First-principles data

Compound & Symmetry & Theory & Result \\
\hline
Ga2Nb & P6/mmm, #191 & MS2 & unit-cell volume 47.17 Å³; number of atoms in the cell 3 \\
AsNb3 & Pm-3n, #223 & r2SCAN meta-GGA & unit-cell volume (8 atoms) 134.7 Å³; volume per atom 16.84 Å³ \\
DyCoSi & P4/nmm & r2SCAN meta-GGA & unit-cell volume 103.5 Å³; number of formula units Z 2 \\
B2CrV3 & Fmm2, #42 & r2SCAN meta-GGA & unit-cell volume 242.3 Å³; number of formula units Z 4 \\
Au10BaSn & Pmmm, #47 & r2SCAN meta-GGA & unit-cell volume 257.3 Å³; number of atoms in the cell 12 \\
AuLiMgSn & F-43m, #216 & r2SCAN meta-GGA & unit-cell volume 291.8 Å³; number of formula units Z 4 \\
Hf2PbSiO8 & I-4m2 & DFT (PBEsol) & unit-cell volume 292.2 Å³; number of formula units Z 2; volume per atom 12.18 Å³ \\
Cs2GaSe6Tl & Cm, #8 & HSE06 hybrid DFT & unit-cell volume 718.7 Å³; number of formula units Z 2; volume per atom 35.93 Å³ \\
Se3Te3TiZr2 & Cm, #8 & rVV10 & unit-cell volume (18 atoms) 501.5 Å³ \\
As2NbSn2Ti & P4mm, #99 & DFT (PBEsol) & unit-cell volume 116.3 Å³; number of formula units Z 1 \\
TaNbC2 & P-6m2 & SevenNet-l3i5 (machine-learned potential) & unit-cell volume (4 atoms) 46.88 Å³ \\
elpasolite Cl6Cs2LaNa & - & RPBE & unit-cell volume (Z = 4) 1450 Å³; volume per atom 36.26 Å³ \\